Simulation summary

According to r2SCAN, Al3As6In4N (space group #160) (+3% biaxial strain in the (0001) plane) has a strain normal to the (0001) plane of -1.595 %.
At the r2SCAN level, Mo2O6TiV (space group #146) (+1.2% biaxial strain in the (0001) plane) (remark: doubtful) shows a strain normal to the (0001) plane of -1.418 %.
At the r²SCAN+rVV10 level, ordered TiMoSe2.5Te1.5 (space group #156) (+2% biaxial strain in the (0001) plane) shows a strain normal to the (0001) plane of -1.053 %.
At the rev-vdW-DF2 level, S2Se2VZr (space group #164) (+1% biaxial strain in the (0001) plane) shows a strain normal to the (0001) plane of -0.484 %.
According to PBEsol, ordered Cd0.5Hg0.5S (space group #156) (-1.2% biaxial strain in the (0001) plane) has a strain normal to the (0001) plane of 1.134 %.
At the r2SCAN level, Al2BiLaO6 (space group #146) (+2% biaxial strain in the (0001) plane) shows a strain normal to the (0001) plane of -0.810 %.
According to rev-vdW-DF2, Te2V (space group #186) (+2.25% biaxial strain in the (0001) plane) has a strain normal to the (0001) plane of -2.890 %.
According to r²SCAN+D3(BJ), HfPt3S8 (space group #164) (+1.5% biaxial strain in the (0001) plane) has a strain normal to the (0001) plane of -2.121 %.